DFT results

Q: What does HSE06 give for monoclinic PdSeO4 (C2/c, no. 15) (+3.6% [100] uniaxial strain, lateral dimensions fixed)?
A: The calculated direct band gap is 3.398 eV.

Task: estimate the LDA result for orthorhombic MgBa2P2 (Cmc21, no. 36) (remark: doubtful: it includes the strain energy of another functional's geometry).
Answer: formation energy per atom -1.0 eV per atom

Task: estimate the r²SCAN+rVV10 result for monoclinic ThTe2I2(001) surface (C2/m, no. 12) (outermost layer Te, subsurface 2 I).
Answer: change in distance of the outermost Te atoms from the slab midplane on relaxation -0.01 Å

Task: estimate the r2SCAN result for BaB2C2 (I4/mcm).
Answer: ΔE_hull 29 meV per atom, cohesive energy 6.23 eV per atom and D_calc 4.57 g/cm^3

Task: estimate the PBEsol result for Ti3Ir2Ga3 (P-62m).
Answer: frequency of the lowest Γ-point optical mode (negative values denote imaginary frequencies) 105.2 cm⁻¹

Q: What does r²SCANh give for monoclinic Ti7ThPb16O32 (Cm, no. 8)?
A: The calculated minimum direct band gap is 3.44 eV, the calculated energy gap including spin-orbit interaction is 3.25 eV, the D_calc is 7.22 g/cm^3 and the energy relative to competing phases is 136 meV per atom.

Task: estimate the r2SCAN result for CuZn on AlGaN2(0001).
Answer: areal energy density of the interface 1.60 J/m^2

Task: estimate the r2SCAN result for hexagonal Al3PtU2 (P63/mmc, no. 194).
Answer: magnetization M 0.7 μ_B/atom

Task: estimate the r²SCAN+rVV10 result for triclinic C15H14N2OS (P-1, no. 2).
Answer: mean atoms-in-molecules (AIM) charge on C 0.17 e, mean atoms-in-molecules (AIM) charge on H 0.09 e, mean atoms-in-molecules (AIM) charge on O -1.22 e, mean atoms-in-molecules (AIM) charge on N -1.28 e and mean atoms-in-molecules (AIM) charge on S -0.01 e

Q: What does r²SCAN+rVV10 give for Co2Si (100) deposited on PbTi3O7 (100), fit 3?
A: The minimum distance across the interface d_min is 1.83 Å and the interfacial dipole is 1.01 eV.

Task: estimate the r2SCAN result for tetragonal Ga5CoU(112) surface (P4/mmm, no. 123) (outermost layer 2 Ga, subsurface UCoGa).
Answer: electron work function 4.0 eV

Q: What does r2SCAN give for Ba2AlRuO6 (Fm-3m)?
A: The magnetization M is 0.0 μ_B/atom.

Task: estimate the r²SCAN+rVV10 result for K2Cu2PaSe4 (C2/m).
Answer: Cu–Se nearest-neighbor distance 2.46 Å, Pa–Se nearest-neighbor distance 2.86 Å and K–Se nearest-neighbor distance 3.26 Å

Task: estimate the r²SCAN+rVV10 result for triclinic VFrS3 (P-1, no. 2).
Answer: formation energy per atom -1.2 eV per atom

Q: What does r2SCAN give for Tb2Cu(SO4)2(OH)4 (P21/c)?
A: The non-4f contribution to the total magnetic moment is 0.00 μB per formula unit.

Task: estimate the r²SCAN+rVV10 result for monoclinic C8H5FeNO2S (P21/m, no. 11).
Answer: hole effective mass along the c axis 5.2 m₀